Formula	Symmetry	Case	Method	Result
Zr4SnC2Se	P-6m2, No. 187	(0001) biaxial strain, ε∥ = -2.25%, ε⊥ = 0	HSE03	density of states within about 0.2 eV of the Fermi level 0.307 states/eV per atom
Zn4TeSSe2	P2221, No. 17	(2,2) superlattice	DFT (PBEsol)	mean electron mass 0.11 electron masses